Computed values

rubidium neptunium oxide (Rb₆NpO₆) in No. 148 by r2SCAN+U -> electric field gradient (EFG) Vzz at rubidium nuclei -11.2 ×10²¹ V/m², asymmetry parameter of the electric field gradient at Rb 0.75, abs(CQ) for Rb 36.3 MHz, highest-frequency Rb NQR line 19.7 MHz, electric field gradient (EFG) Vzz at oxygen nuclei 3.18 ×10²¹ V/m², asymmetry parameter of the electric field gradient at O 0.16
Na₂SnS₃·7H₂O in No. 2 by r2SCAN+rVV10 -> electric field gradient (EFG) Vzz at tin nuclei -13.4 ×10²¹ V/m², asymmetry parameter of the electric field gradient at Sn 0.82